DFT results

formula & space group & theory & result & experiment \\
\hline
orthorhombic CaNb$_2$O$_4$ & Pbcm & DFT (r2SCAN) & calculated density 5.47 g/cm³; energy above the convex hull of competing phases 17 meV per atom; cohesive energy per atom 6.67 eV atom⁻¹ & - \\
rhombohedral Cs$_4$Rb$_3$GdO$_5$ & R3 & DFT-PBE & calculated density 4.19 g/cm³; energy above the convex hull of competing phases 62 meV per atom; cohesive energy per atom 3.29 eV atom⁻¹ & - \\
Mg2Ni5O8 & Immm & r²SCAN+U & calculated density 5.56 g/cm³; total DOS at the Fermi energy 0.183 per eV per atom & - \\
HgMoF3 & Pm-3m & DFT-PBE & calculated density 7.59 g/cm³; energy above the convex hull of competing phases 285 meV per atom; cohesive energy per atom 3.50 eV atom⁻¹ & - \\
BaPtP & P213 & r²SCAN+rVV10 & calculated density 8.63 g/cm³; cohesive energy per atom 5.22 eV atom⁻¹; total DOS at the Fermi energy 0.32 per eV per atom & - \\
PbThF6 & P-6m2 & r²SCAN+rVV10 & calculated density 8.21 g/cm³; energy above the convex hull of competing phases 36 meV per atom; cohesive energy per atom 5.58 eV atom⁻¹ & - \\
monoclinic PdTa$_2$S$_6$ & C2/m & rev-vdW-DF2 & calculated density 6.29 g/cm³; energy above the convex hull of competing phases -24 meV per atom; total DOS at the Fermi energy 0.14 per eV per atom & - \\
monoclinic BiMnO$_3$ & Cc & r²SCAN+U & calculated density 8.32 g/cm³; energy above the convex hull of competing phases 28 meV per atom; total DOS at the Fermi energy 0.06 per eV per atom & BiMnO3 (perovskite): density = 8.43 g/cm³ (from unit-cell volume) \\
tetragonal K$_2$Ag$_4$S$_3$ & P$\bar{4}$2m & DFT-PBE & calculated density 2.36 g/cm³; energy above the convex hull of competing phases 99 meV per atom; cohesive energy per atom 2.76 eV atom⁻¹ & - \\
hexagonal KReN$_2$ & P6$_3$/mmc & DFT (r2SCAN) & calculated density 8.80 g/cm³; energy above the convex hull of competing phases 77 meV per atom; cohesive energy per atom 4.80 eV atom⁻¹ & - \\
rhombohedral ZrNF & R$\bar{3}$m & DFT (r2SCAN) & calculated density 5.84 g/cm³; energy above the convex hull of competing phases 40 meV per atom; cohesive energy per atom 6.58 eV atom⁻¹ & - \\
triclinic Al(OH)F$_2$ & P1 & DFT (r2SCAN) & calculated density 3.11 g/cm³; energy above the convex hull of competing phases 10 meV per atom; cohesive energy per atom 5.04 eV atom⁻¹ & - \\
fresnoite-type Rb$_2$V$_3$O$_8$ & - & r²SCAN+U & calculated density 3.38 g/cm³; energy above the convex hull of competing phases -26 meV per atom & - \\
cubic LuSc$_3$S$_4$ & Pm$\bar{3}$m & DFT-PBE & calculated density 4.977 g/cm³; mean nearest-neighbour distance 2.634 Å; lattice constant a 5.268 Å; mean separation ⟨d⟩ between scandium and its 6 closest neighbors 2.634 Å; mean separation ⟨d⟩ between lutetium and its 6 closest neighbors 2.634 Å & - \\
tetragonal RbVHSe & P4/mmm & r²SCAN+rVV10 & calculated density 4.24 g/cm³; cohesive energy per atom 3.51 eV atom⁻¹ & - \\
VSe4 & C2/c & r²SCAN+rVV10 & calculated density 4.75 g/cm³; cohesive energy per atom 3.62 eV atom⁻¹ & - \\